First-principles data

MnPO4 (Pnma) was studied in r2SCAN+U, where its Mn 3d orbital occupancy per atom equals 4.9, its occupied Mn 3d band centre relative to the VBM equals -3.44 eV, its P 3p orbital occupancy per atom equals 1.0, its occupied P 3p band centre relative to the VBM equals -5.69 eV, its O 2p orbital occupancy per atom equals 5.0 and its occupied O 2p band centre relative to the VBM equals -3.47 eV.
the Nd-Fe-Al compound Nd2Fe15Al2 (R-3m, no. 166) was studied in DFT-r2SCAN, where its shear modulus μ equals 50.4 GPa, its tensile modulus equals 132 GPa, its transverse contraction ratio equals 0.31, its mass density equals 7.16 g/cm³, its bulk modulus −V(∂P/∂V) equals 116 GPa and its universal elastic anisotropy (A_U) equals 0.33.
Within r2SCAN with spin–orbit coupling, MgHgCd2Se4 (I-42m) (remark: The undoped crystal's own electrons and holes change the coefficient by 10 μV/K or more up to 10¹⁸ per cm³ at 900 K, and the second set's often at heavier doping and lower temperature too. Those values hang on the gap, and on giving electrons and holes the same relaxation time. r2SCAN usually makes a gap too narrow. HSE06 gives these bands a gap of 1.50 eV) is found to have an electrical conductivity per relaxation time σ/τ of the undoped material at 600 K of 0.00015 ×10¹⁸ per Ω m s and an electrical conductivity per relaxation time σ/τ of the undoped material at 900 K of 0.0087 ×10¹⁸ per Ω m s.
Within DFT-HSE06, a substitutional fluorine impurity at the oxygen site (FO) in Ba2Si3O8 (P21/c, no. 14) (4e (0.23, 0.23, 0.48)) is found to have a trap level E_t − E_v (-/+) of 5.02 eV and a trap depth E_c − E_t (-/+) of 1.28 eV.
Within DFT-r2SCAN, Pb3Ru2O8 (C2) (remark: the magnetic order is undecided) is found to have a highest magnetic moment on any atom of 1.24 Bohr magnetons and a saturation magnetization of 0.00 T.
Within DFT-r2SCAN, the La-Mg-Au-Al compound La3Mg2Au3Al (Amm2, no. 38) is found to have an Al 3p orbital occupancy per atom of 2.5 and an aluminum 3p band centre (filled states only, Fermi level at zero) of -2.23 eV.
the AlSb0.5625As0.4375/GaSb0.75P0.25 heterojunction on a (001) InP substrate was studied in HSE06 with spin–orbit coupling, where its CBO (GaSb0.75P0.25 relative to AlSb0.5625As0.4375) equals -0.077 eV, its VBO (AlSb0.5625As0.4375 relative to GaSb0.75P0.25) equals -0.544 eV, its calculated bandgap of AlSb0.5625As0.4375 equals 1.480 eV and its calculated bandgap of GaSb0.75P0.25 equals 0.858 eV.
Within DFT-r2SCAN, Sc6BiAs2Se3 (C2/m, no. 12) (remark: metallic, and in good metals electrons carry most of the heat) is found to have a B/G of 1.56, a longitudinal elastic wave velocity (v_l) of 5.19 km/s, a shear sound velocity of 3.05 km/s, a Debye sound velocity v_D of 3.38 km/s, a Debye temperature of 362 K and a minimum phonon thermal conductivity of 0.81 W/(m K).
Within DFT-HSE06, the (100) Sc4Ge2O surface (I4/mmm, no. 139) (8.3 Å thick) is found to have a calculated energy gap of 0.00 eV.
A copper interstitial (Cu_i) in PbCl2-type CaF2 was studied in r2SCAN with HSE06 band edges (remark: further charges may be stable), where its trap level E_t − E_v (+/2+) equals 3.52 eV, its trap depth E_c − E_t (+/2+) equals 6.49 eV, its trap level E_t − E_v (-/+) equals 7.01 eV and its trap depth E_c − E_t (-/+) equals 3.00 eV.
RaB12H12 (P31c, no. 159) was studied in DFT-HSE06, where its calculated smallest direct gap equals 6.80 eV, its bandgap calculated with spin–orbit coupling (SOC) equals 6.77 eV and its calculated minimum direct band gap with spin-orbit coupling equals 6.79 eV.
Within DFT-r2SCAN, the barium iridium oxide Ba2IrO4 (I41/acd, no. 142) is found to have a saturation magnetization of 0.10 T and a spin polarisation P(E_F) of -56 %.
Within PET-OMat-S (machine-learned potential), the Fe-Co-Ni compound FeCoNi2 (Pmm2, no. 25) is found to have a cell volume per atom of 11.0 Å³/atom.
the Ca-Cu-In compound Ca3Cu2In9 (Immm, no. 71) was studied in DFT-r2SCAN, where its imaginary part of the interband dielectric function at 3 eV equals 14 and its imaginary part of the interband dielectric function at 5 eV equals 4.6.
ScMg5Rh6 (Cmmm) was studied in DFT-r2SCAN, where its cell volume per atom equals 15.0 Å³/atom.
Within r2SCAN+D3(BJ)+SOC, ordered TiTa0.5Nb1.5 (P3m1, no. 156) (in the unit cell of Ti2TaW3) is found to have a density of states within about 0.2 eV of the Fermi energy of 1.213 states/eV per atom.
Within an index that was given by hand, the lead zirconium oxide PbZrO4 (I41/a, no. 88) (gap: HSE06, wavelength: 365, pitch: 164, height: 292) (remark: with an index that was given by hand) is found to have a flat-lens zone efficiency η under 365 nm illumination of 66.8 %, a refractive index n of the film at 365 nm of 2.81 and an imaginary refractive index k of the film at 365 nm of 0.05.
Within DFT-r2SCAN, HfZrInC (P-3m1) is found to have a calculated energy gap of 0.00 eV.
The (101) surface of BaFeNiAs2 (I-4m2) (ending in As over Ni) was studied in DFT-r2SCAN, where its WF equals 4.18 eV.
the sodium uranium fluoride Na2UF6 (P-3, no. 147) was studied in r2SCAN+U, where its largest spin magnetic moment in an atom-centered sphere equals 1.68 Bohr magnetons.
Within DFT-r2SCAN, the Mn-Ni-Zn compound MnNi4Zn (C2/m, no. 12) is found to have a ħω_p of 4.92 eV, an RMS Fermi velocity of 4.09 ×10⁵ m/s, a ρ_0 × λ of 10.8 ×10⁻¹⁶ Ω m², a smallest intraband plasma frequency of 4.61 eV, a maximum plasma frequency of 5.27 eV and a ρλ product along the best axis of 9.21 ×10⁻¹⁶ Ω m².
Within DFT-HSE06, the strontium nickel chromium oxide SrNiCr2O8 (R-3, no. 148) is found to have a magnitude of the largest Ni magnetic moment within atomic spheres of 1.70 Bohr magnetons.
Within r2SCAN+rVV10, a film of cubic MgO(100) on hexagonal GaS(0001) is found to have an ideal work of separation (W_sep) of 0.372 J/m2, a shortest interatomic distance across the interface of 2.93 Å and an interface dipole potential of 0.0320 eV.
Li3Tl (Fm-3m) was studied in DFT-r2SCAN, where its mass density equals 5.09 g/cm³, its signed distance to the hull of all other phases (positive above) equals -7 meV per atom, its cohesive energy equals 1.96 eV/atom and its Fermi-level density of states equals 0.36 per eV per atom.